Compound, Symmetry, Theory, "Mean ε2 over 800–2500 nm (interband only, no Drude term)"
hexagonal AsRuTa, P6̄m2, r2SCAN meta-GGA, 35
orthorhombic Au₂BaSi₂, Fddd, r2SCAN meta-GGA, 30